Mn2Fe5 (P-1, No. 2) was studied in MEAM (force field), where its unit-cell volume (14 atoms) equals 166.6 Å³.
Within r2SCAN, YMgGaO4 (Pnma, No. 62) is found to have a unit cell volume (28 atoms) of 350.8 Å³.
InCl2Br (Cm) was studied in rVV10, where its conventional cell volume (16 atoms) equals 459.4 Å³ and its volume per atom equals 28.71 Å³.
MoIr (P-3m1, No. 164) was studied in r2SCAN, where its unit cell volume (Z = 4) equals 120.8 Å³ and its volume per atom equals 15.11 Å³.
ZnV2O4 (I41/amd) was studied in PBEsol, where its cell volume V (28 atoms) equals 287.1 Å³ and its volume per atom equals 10.25 Å³.
Within AM05, LiSc (P4/mmm, No. 123) is found to have a unit-cell volume (2 atoms) of 42.96 Å³.
Within r2SCAN, Rh6CoNiAl8 (I4/mmm, No. 139) is found to have a cell volume of 409.7 Å³, a number of atoms in the cell of 32 and a volume per atom of 12.80 Å³.
Cu2Mg2O3 (Pm, No. 6) was studied in r2SCAN, where its volume of the unit cell (77 atoms) equals 770.8 Å³.
NaZn2InTe4 (I-4, No. 82) was studied in HSEsol, where its unit cell volume equals 511.4 Å³ and its number of atoms in the cell equals 16.
Within PBE, Al4O3(AsO4)2 (P-1, No. 2) is found to have a unit cell volume of 174.6 Å³ and a number of atoms in the cell of 17.
Within r²SCAN+rVV10, Ag2HBr4 (P-1, No. 2) is found to have a cell volume of 350.1 Å³, a number of formula units Z of 2 and a volume per atom of 25.01 Å³.
Within r2SCAN, W2PoO8 (Fd-3m, No. 227) is found to have a cell volume of 5109 Å³ and a number of atoms in the cell of 176.
RhV3S6 (P-1) was studied in r2SCAN, where its unit cell volume equals 167.0 Å³, its number of formula units Z equals 1 and its volume per atom equals 16.70 Å³.
Within r²SCAN-L, MgCdZnO3 (P-3m1, No. 164) is found to have a cell volume (Z = 2) of 129.5 Å³.
PbPaNS2 (P4/nmm) was studied in r²SCAN+rVV10, where its volume of the conventional unit cell (10 atoms) equals 198.3 Å³ and its volume per atom equals 19.83 Å³.
Sc2InAl3N6 (P3m1, No. 156) was studied in PET-MAD-S 1.6 (machine-learned potential), where its volume of the unit cell equals 119.7 Å³ and its number of atoms in the cell equals 12.
Within PBE, Ca2VN3 (Cmc21, No. 36) is found to have a cell volume V of 366.5 Å³ and a number of atoms in the cell of 24.
HfGeSi2O8 (Immm, No. 71) was studied in MS2, where its volume of the unit cell equals 224.1 Å³ and its number of atoms in the cell equals 24.
Within MACE-MPA-0 (machine-learned potential), MgHgGe2As4 (I-4) is found to have a volume of the unit cell of 417.4 Å³ and a number of atoms in the cell of 16.
LuAgTe2 (R-3m) was studied in r²SCAN+rVV10, where its cell volume V (hexagonal axes, 12 atoms) equals 334.2 Å³.
Within r2SCAN, Cu12Be3Si4 (I-43d, No. 220) is found to have a cell volume (Z = 4) of 849.7 Å³ and a volume per atom of 11.18 Å³.
Mg5Pd6Sn (P2/m) was studied in r2SCAN, where its cell volume V (12 atoms) equals 192.8 Å³.
Within r2SCAN, dithallium oxide (Fd-3m, No. 227) is found to have a unit-cell volume of 1099 Å³, a number of atoms in the cell of 48 and a volume per atom of 22.90 Å³.
Within r2SCAN, W2Ru5Ag (Amm2, No. 38) is found to have a unit-cell volume of 229.5 Å³, a number of atoms in the cell of 16 and a volume per atom of 14.35 Å³.
CaGeP2O8 (C2/m, No. 12) was studied in LDA, where its cell volume V equals 264.6 Å³ and its number of atoms in the cell equals 24.
CsCaLaCl6 (P312, No. 149) was studied in PET-MAD-S 1.6 (machine-learned potential), where its volume of the unit cell equals 342.8 Å³ and its number of formula units Z equals 1.
Within r2SCAN, GdZn3O4 (P21/m, No. 11) is found to have a cell volume V (Z = 10) of 1050 Å³ and a volume per atom of 13.12 Å³.
CsKAu2S4 (P4/mbm, No. 127) was studied in r2SCAN, where its unit-cell volume equals 439.8 Å³ and its number of formula units Z equals 2.
Ni2InGaO5 (P-1) was studied in r²SCAN+U, where its volume of the conventional unit cell (72 atoms) equals 787.0 Å³.
Within r²SCAN+rVV10, BiZnO2Cl (P21/m, No. 11) is found to have a unit-cell volume of 177.2 Å³ and a number of formula units Z of 2.
Within PBEsol, CaAg2Se2 (P-3m1, No. 164) is found to have a unit cell volume of 110.8 Å³ and a number of atoms in the cell of 5.
RbZn4P3 (P4/mmm, No. 123) was studied in r²SCAN+rVV10, where its unit-cell volume equals 161.6 Å³, its number of formula units Z equals 1 and its volume per atom equals 20.20 Å³.